Crystal; Symmetry; Theory; Result
dysprosium manganese carbide DyMnC₂; Amm2; r2SCAN meta-GGA; "unit cell volume 101.3 Å³; number of formula units Z 2"
SnSi₃O₈; P2/m; DFT (PBEsol); "unit cell volume 107.8 Å³; number of formula units Z 1"
magnesium iron tin oxide MgFeSn₂O₆; P1; r2SCAN+U; "unit-cell volume 115.1 Å³; number of atoms in the cell 10; volume per atom 11.51 Å³"
Mo2AsTeSe3; P-3m1; r2SCAN+D4; "unit cell volume (Z = 2) 317.4 Å³; volume per atom 22.67 Å³"
WSiO₅; Pnma; r2SCAN meta-GGA; unit cell volume (28 atoms) 401.8 Å³
cesium silver bromide CsAgBr₃; I4/mmm; BEEF-vdW; conventional cell volume (Z = 4) 729.6 Å³
intermetallic NbMo₂Rh; Ama2; DFT (PBEsol); unit cell volume (16 atoms) 248.0 Å³
intermetallic Ir₂RhAl₃; P3̄m1; DFT (PBE); "volume of the conventional unit cell (6 atoms) 81.98 Å³; volume per atom 13.66 Å³"